HSE06 predicts that F on O's site in zircon-type LuVO4 (I41/amd) (remark: further charges may be stable) has an ε(+1/0) − E<sub>v</sub> of 3.14 eV and an E<sub>c</sub> − ε(+1/0) of 1.34 eV. DD-RSH-CAM gives a H interstitial defect (H<sub>i</sub>) in YWN<sub>3</sub> (C2/c) an ε(+1/0) − E<sub>v</sub> of 2.85 eV, an E<sub>c</sub> − ε(+1/0) of 0.90 eV, an ε(0/−1) − E<sub>v</sub> of 3.45 eV and an E<sub>c</sub> − ε(0/−1) of 0.30 eV. r2SCAN+rVV10 with HSE06 band edges gives a H interstitial defect (H<sub>i</sub>) in CdZnSe<sub>2</sub> (P3m1) an ε(+1/−1) − E<sub>v</sub> of 1.39 eV and an E<sub>c</sub> − ε(+1/−1) of 0.36 eV. HSE06 predicts that the Si-vacancy pair (Si<sub>Al</sub>–V<sub>O</sub>) in corundum (alumina) (remark: Si_Al–v_O can rearrange into a lower defect) has an ε(−1/−2) − E<sub>v</sub> of 6.89 eV and an E<sub>c</sub> − ε(−1/−2) of 1.21 eV. r2SCAN with HSE06 band edges gives Se at the As position (Se<sub>As</sub>) in WZ aluminum arsenide (remark: further charges may be stable) an ε(+1/−1) − E<sub>v</sub> of 2.27 eV and an E<sub>c</sub> − ε(+1/−1) of 0.12 eV. r2SCAN with HSE06 band edges gives Li at the Zn position (Li<sub>Zn</sub>) in CdZnS<sub>2</sub> (Pna2<sub>1</sub>) (remark: further charges may be stable) an ε(0/−1) − E<sub>v</sub> of 0.40 eV and an E<sub>c</sub> − ε(0/−1) of 2.29 eV. HSE06 predicts that Al on Si's site in γ-Ca2SiO4 (Pnma) (remark: further charges may be stable) has an ε(+1/0) − E<sub>v</sub> of 0.63 eV, an E<sub>c</sub> − ε(+1/0) of 5.32 eV, an ε(0/−1) − E<sub>v</sub> of 1.15 eV and an E<sub>c</sub> − ε(0/−1) of 4.80 eV. r2SCAN with HSE06 band edges predicts that F at the O position (F<sub>O</sub>) in LiNbO3-type zinc metagermanate (R3c) (remark: further charges may be stable) has an ε(+1/0) − E<sub>v</sub> of 3.67 eV and an E<sub>c</sub> − ε(+1/0) of 0.01 eV.